Simulation summary

CuGd2O4 in #139 / DFT (r2SCAN) / spin moment of Gd: 6.85 μB / spin moment of Cu: 0.48 μB